| Formula | Symmetry | Method | Result |
|---|---|---|---|
| Nb3B4 | Immm | DFT (PBEsol) | conventional cell volume 143.5 Å³; number of atoms in the cell 14 |
| Li2CoS2 | Cm | DFT (r2SCAN) | unit cell volume 693.2 Å³; number of atoms in the cell 40 |